Crystal & Symmetry & Theory & Unit-cell volume [Å³] & Number of formula units Z \\
\hline
GeSiSe3 & P2_1/c & vdW-DF3-opt2 & 503.4 & 4 \\